Computed values

We ran r2SCAN on In3Ga2 (P4/mbm) and found that its plasma frequency ωp is 7.73 eV, its r.m.s. Fermi speed is 11.6 ×10⁵ m/s, its product of resistivity and mean free path is 10.0 ×10⁻¹⁶ Ω m², its ħω_p,min is 7.39 eV, its maximum plasma frequency is 7.89 eV and its electrical resistivity times electron mean free path (ρ·λ) for transport along the best axis is 9.62 ×10⁻¹⁶ Ω m².